Task: estimate the LDA+U result for a two-dimensional crystal of manganese(II) fluorosulfate (P-3) (2 ML).
Answer: net magnetic moment 0.5 μB/atom

Q: What does DFT (r2SCAN) give for Zr3Ti2Mn3 (P6/mmm)?
A: The net magnetic moment is 0.1 μB/atom.

Q: What does r²SCAN+rVV10 give for C4H4MnN8O2 (P21/c)?
A: The net magnetic moment is 0.0 μB/atom.

Task: estimate the DFT (r2SCAN) result for Ba4ScRu3O12 (R-3m).
Answer: net magnetic moment 0.0 μB/atom